Computed values

compound	space group	functional	result
Co5Ir	P-62m	r²SCAN	unit cell volume 68.40 Å³; number of formula units Z 1
Ni8SiP2	Immm	r²SCAN	unit cell volume 235.2 Å³; number of atoms in the cell 22